DFT results

Q: What does r2SCAN+rVV10 give for Cd7S2Se3Te2 [R3m]?
A: The unit cell volume (hexagonal axes) is 1220 Å³, the number of atoms in the cell is 42 and the volume per atom is 29.05 Å³.

Task: estimate the PET-OMAD-S (machine-learned potential) result for chalcopyrite copper indium diselenide.
Answer: cell volume (Z = 4) 385.5 Å³

Q: What does r2SCAN give for Ta5WMo6 [Immm]?
A: The unit cell volume is 395.3 Å³ and the number of formula units Z is 2.

Task: estimate the r2SCANh result for CsCu2I3 [Cmcm].
Answer: unit cell volume 865.2 Å³, number of formula units Z 4 and volume per atom 36.05 Å³

Task: estimate the r2SCAN result for TiHfPb2O6 [I4mm].
Answer: cell volume 267.6 Å³ and number of formula units Z 2

Task: estimate the EAM (force field) result for TaZr [Cmmm].
Answer: cell volume 81.02 Å³, number of formula units Z 2 and volume per atom 20.26 Å³

Task: estimate the r2SCAN result for FeAg2O4 [Fd-3m].
Answer: volume of the unit cell (Z = 8) 703.4 Å³

Task: estimate the PBE result for InSr6SbO2 [Fm-3m].
Answer: unit cell volume (Z = 4) 1113 Å³

Task: estimate the r2SCAN+rVV10 result for Ni6Ac2La3Si6 [I4/mmm].
Answer: cell volume V (34 atoms) 663.3 Å³

Task: estimate the r2SCAN result for baddeleyite titanium dioxide.
Answer: unit cell volume 116.1 Å³ and number of formula units Z 4

Q: What does r2SCAN give for Au3MgBa2Ge4 [P-4m2]?
A: The volume of the conventional unit cell is 230.7 Å³ and the number of atoms in the cell is 10.

Q: What does PBE give for ZnRhIrGe [F-43m]?
A: The volume of the unit cell is 225.2 Å³ and the number of formula units Z is 4.

Q: What does MACE-MPA-0 (machine-learned potential) give for Zr2NiSi [P21/m]?
A: The cell volume V is 140.1 Å³ and the number of atoms in the cell is 8.

Task: estimate the PBE result for GaPtAg2 [F-43m].
Answer: volume of the conventional unit cell 263.6 Å³ and number of atoms in the cell 16

Task: estimate the MACE-MPA-0 (machine-learned potential) result for Sc4La2Ge3O2 [I4/mmm].
Answer: cell volume (22 atoms) 459.0 Å³

Task: estimate the PBEsol result for MgCu4O5 [P63mc].
Answer: unit-cell volume 225.5 Å³ and number of formula units Z 2

Q: What does PBEsol give for MgSiN2 [Cm]?
A: The unit-cell volume is 170.9 Å³ and the number of formula units Z is 4.

Task: estimate the r2SCAN result for ZnCdSe2 [P3m1].
Answer: unit cell volume 102.4 Å³, number of formula units Z 1 and volume per atom 25.59 Å³

Q: What does PBEsol give for SnCu2Au [Cmcm]?
A: The cell volume V (Z = 4) is 246.9 Å³.

Q: What does vdW-DF3-opt2 give for BiHgS2Cl [C2/m]?
A: The unit cell volume is 531.4 Å³, the number of formula units Z is 4 and the volume per atom is 26.57 Å³.

Q: What does PBEsol give for GaInZn2Ti2 [P-6m2]?
A: The conventional cell volume is 96.17 Å³, the number of formula units Z is 1 and the volume per atom is 16.03 Å³.

Q: What does MS-B86bl give for Sn2GaPtBa [I4mm]?
A: The unit cell volume (Z = 2) is 252.1 Å³.

Task: estimate the r2SCAN+D3(BJ)-ATM result for C5H4N2O2 [P21/m].
Answer: unit cell volume 250.0 Å³ and number of atoms in the cell 26

Task: estimate the r2SCAN result for SnBi2Te2F [P-3m1].
Answer: cell volume V 379.8 Å³ and number of formula units Z 2

Q: What does r2SCAN+D3(BJ) give for TiHf2Se6 [R-3]?
A: The unit cell volume (hexagonal axes) is 651.2 Å³ and the number of formula units Z is 3.

Task: estimate the LDA result for cesium tellurium chloride [Fm-3m].
Answer: unit cell volume 1019 Å³ and number of formula units Z 4

Q: What does r2SCAN give for Nb2Cr2C3 [R-3m]?
A: The cell volume (hexagonal axes) is 236.7 Å³ and the number of formula units Z is 3.

Q: What does r2SCAN+rVV10 give for antimony arsenide [C2/m]?
A: The unit cell volume is 437.8 Å³ and the number of atoms in the cell is 16.

Q: What does r2SCAN+D3(BJ) give for Sr2SCl2 [C2/m]?
A: The unit cell volume (10 atoms) is 297.0 Å³.

Task: estimate the MACE-MPA-0 (machine-learned potential) result for AlMgNaO3 [C2/c].
Answer: unit-cell volume 287.0 Å³ and number of atoms in the cell 24

Task: estimate the PBEsol result for RuNb [Cmmm].
Answer: volume of the conventional unit cell 61.62 Å³ and number of atoms in the cell 4

Task: estimate the r2SCAN result for TaBiBrF7 [P1].
Answer: unit cell volume (10 atoms) 177.2 Å³